First-principles data

* RbHoTe2 in R-3m: r2SCAN+rVV10 mean Bader charge on rubidium atoms 0.77 e, mean Bader charge on holmium atoms 1.81 e, mean Bader charge on tellurium atoms -1.29 e
* CoPtSe4 in C2/m, #12: r2SCAN+rVV10 mean Bader charge on cobalt atoms 0.55 e, mean Bader charge on platinum atoms 0.13 e, mean Bader charge on selenium atoms -0.17 e
* CsRbI2 in P4/mmm: r2SCAN+rVV10 mean Bader charge on cesium atoms 0.80 e, mean Bader charge on rubidium atoms 0.83 e, mean Bader charge on iodine atoms -0.81 e
* Cu2AuZn in P4/mmm, #123: DFT (r2SCAN) mean Bader charge on copper atoms 0.13 e, mean Bader charge on gold atoms -0.70 e, mean Bader charge on zinc atoms 0.44 e
* CsTe2O6 in R-3m, #166: DFT (r2SCAN) mean Bader charge on cesium atoms 0.91 e, mean Bader charge on tellurium atoms 3.24 e, mean Bader charge on oxygen atoms -1.23 e
* HfCo6Zn5 in Cmmm, #65: DFT (r2SCAN) mean Bader charge on hafnium atoms 1.42 e, mean Bader charge on cobalt atoms -0.28 e, mean Bader charge on zinc atoms 0.05 e
* Li2Pb2NpO6 in P-3: r2SCAN+rVV10 mean Bader charge on lithium atoms 0.90 e, mean Bader charge on lead atoms 1.28 e, mean Bader charge on neptunium atoms 2.82 e, mean Bader charge on oxygen atoms -1.20 e
* Cu3P in P-3m1, #164: DFT (r2SCAN) mean Bader charge on copper atoms 0.24 e, mean Bader charge on phosphorus atoms -0.72 e